Within GGA-PBEsol, the zirconium titanium nitride Zr₃Ti₅N₄ (space group Amm2, no. 38) is found to have a unit cell volume of 321.9 Å³ and a number of formula units Z of 2.